{"formula": "trigonal SnPb₂S₂Te", "sg": "P3̄m1", "xc": "PBEsol", "lowest ω_opt(Γ) (< 0 if imaginary) [cm^-1]": 25.64}
{"formula": "monoclinic ordered Cd₀.₅Zn₀.₅O", "sg": "Cm", "xc": "r2SCAN", "atomic volume [Å³ per atom]": 13}
{"formula": "tetragonal Pt₆YGe", "sg": "P4/mmm", "xc": "r2SCAN", "ΔEf [eV per atom]": -0.6}
{"formula": "monoclinic Mg₃K₂O₄", "sg": "C2/c", "xc": "r2SCAN", "formation energy relative to the convex hull [meV per atom]": 40, "cohesive energy [eV per atom]": 4.36, "mass density [g/cm³]": 2.69}
{"formula": "GaBNP", "sg": "P3m1", "case": "(11-20) surface, 4.8 Å film", "xc": "MS0", "VBM depth below vacuum [eV]": 5.6}
{"formula": "tetragonal Zr₅Hf₄", "sg": "I4/mmm", "xc": "r2SCAN", "ωp [eV]": 4.98, "Fermi velocity vF (rms) [×10⁵ m/s]": 3.99, "ρλ [×10⁻¹⁶ Ω m²]": 8.58, "minimum plasma frequency [eV]": 4.95, "maximum plasma energy ħω_p [eV]": 5.04, "resistivity × MFP along the best axis [×10⁻¹⁶ Ω m²]": 8.20}
{"formula": "monoclinic PtYSi₃", "sg": "P2/m", "xc": "r2SCAN", "yttrium 4d density of states at the Fermi energy per eV per yttrium atom": 0.36, "platinum 5d density of states at the Fermi energy per eV per platinum atom": 0.11, "silicon 3p density of states at the Fermi energy per eV per silicon atom": 0.14}
{"formula": "monoclinic Pu₂Tl₃RbSe₆", "sg": "C2/m", "xc": "r2SCAN+rVV10", "DOS at EF with SOC [per eV per atom]": 0.62}
{"formula": "orthorhombic Pt₂Rh", "sg": "Cmcm", "xc": "r2SCAN", "resistivity × MFP, worst axis [×10⁻¹⁶ Ω m²]": 5.82, "degree of spin polarization of the current [%]": 0.0}
{"formula": "tetragonal PdCs₂I₂Br₄", "sg": "I4/mmm", "xc": "r2SCAN+rVV10", "I quadrupolar coupling constant CQ (absolute value) [MHz]": 1990, "highest ν_NQR(I) [MHz]": 597, "bromine electric field gradient (Vzz) [×10²¹ V/m²]": 41.1, "EFG asymmetry parameter η at the Br site": 0.02, "Br quadrupolar coupling constant CQ (absolute value) [MHz]": 307, "highest ν_NQR(Br) [MHz]": 153}
{"formula": "monoclinic CuSiO₃", "sg": "P2₁/c", "xc": "r2SCAN+U", "shear modulus G [GPa]": 45, "Young's modulus E [GPa]": 115}
{"formula": "MnSeF", "sg": "P3m1", "case": "sheet, 1 layer", "xc": "rVV10", "cleaving energy [J m-2]": 0.3}